Simulation summary

formula; symmetry; system; method; result
ScPd5Si; #123; neutral v_Pd defect (12-fold site), calculated in a cell of 28 atoms; PBEsol; density of states within about 0.4 eV of the Fermi energy 0.223 states/eV per atom
Fe7Co3PdNi3; #99; -; rVV10; "density of states within about 0.4 eV of the Fermi energy 1.043 states/eV per atom; spin polarisation near the Fermi level -38.52 %; largest local magnetic moment (spin contribution) 2.684 μ_B"
Sc8GeAs5; #82; neutral v_Sc defect (site 2 of 2), calculated in a cell of 28 atoms; HISS; density of states within about 0.4 eV of the Fermi energy 0.641 states/eV per atom
Y3Pd12Ag; P4/mmm; neutral Y vacancy (site 1 of 2), 32-atom cell; HSEsol; density of states within about 0.4 eV of the Fermi energy 0.532 states/eV per atom
Y2RuFeSi2; P-4m2; Pb substituting for Si, 1 in 8; HSEsol; density of states within about 0.4 eV of the Fermi energy 0.477 states/eV per atom
Ga2Al3O8; C2/m; -; rVV10; density of states within about 0.4 eV of the Fermi energy 0.391 states/eV per atom
Ti2Pt2Pd; #127; neutral H_i defect, calculated in a cell of 30 atoms; HSE06; density of states within about 0.4 eV of the Fermi energy 0.394 states/eV per atom
PtSiGe; #82; -; TM; density of states within about 0.4 eV of the Fermi energy 0.340 states/eV per atom
La2Ag2Al3; #12; Ni_Al defect (5-fold site), 1/12 substitution; PBEsol; density of states within about 0.4 eV of the Fermi energy 0.639 states/eV per atom
Ca3Au2AgIn3; #157; neutral Au_In defect, calculated in a cell of 27 atoms; HSE06; density of states within about 0.4 eV of the Fermi energy 0.413 states/eV per atom
Ba2AgAuIn; #47; 1:1 superlattice; PBEsol; density of states within about 0.4 eV of the Fermi energy 0.611 states/eV per atom
MgScZn3; #11; neutral v_Zn defect (3-fold site), calculated in a cell of 40 atoms; HSE12; density of states within about 0.4 eV of the Fermi energy 0.365 states/eV per atom
tetragonal barium iron arsenide; -; La_Ba defect, 1/5 substitution; r2SCAN; density of states within about 0.4 eV of the Fermi energy 0.748 states/eV per atom
Li2ScMnSe4; P2/m; -; r2SCAN; "density of states within about 0.4 eV of the Fermi energy 0.211 states/eV per atom; spin polarisation near the Fermi level 95.20 %; largest local magnetic moment (spin contribution) 3.955 μ_B"
L12 PdCu3; Pm-3m; -; LDA; density of states within about 0.4 eV of the Fermi energy 0.409 states/eV per atom
Cu2GaAl3; P-4m2; neutral Al vacancy (site 2 of 3), 48-atom cell; PBEsol; density of states within about 0.4 eV of the Fermi energy 0.338 states/eV per atom
ordered La2Hf0.5Zr0.5RuAs2O2; #121; -; r2SCAN+rVV10; density of states within about 0.4 eV of the Fermi energy 0.263 states/eV per atom
TaRu2Al2Ge; #139; -; MS0; density of states within about 0.4 eV of the Fermi energy 0.395 states/eV per atom
Ta4Zr; #2; -; r2SCAN; "density of states within about 0.4 eV of the Fermi energy 1.296 states/eV per atom; maximum zone-centre phonon frequency ω_max of the modelled cell 172.5 1/cm"
BaPt3Ni2; #191; neutral v_Ba defect, calculated in a cell of 36 atoms; r2SCAN; density of states within about 0.4 eV of the Fermi energy 1.102 states/eV per atom
Ru3Co4Ge2Si2; #156; neutral Si_Ru defect (7-fold site), calculated in a cell of 33 atoms; r2SCAN; "density of states within about 0.4 eV of the Fermi energy 0.748 states/eV per atom; spin polarisation near the Fermi level -29.73 %; total spin moment per cell 11.73 μ_B; largest local magnetic moment (spin contribution) 1.643 μ_B"
MgPdAuZn5; C2/m; -; PBEsol; density of states within about 0.4 eV of the Fermi energy 0.302 states/eV per atom
Sr2In2Al; #12; neutral Al_i defect, calculated in a cell of 30 atoms; PBEsol; density of states within about 0.4 eV of the Fermi energy 0.504 states/eV per atom
SrHgSn; #36; neutral v_Sr defect, calculated in a cell of 24 atoms; HSE06; density of states within about 0.4 eV of the Fermi energy 0.245 states/eV per atom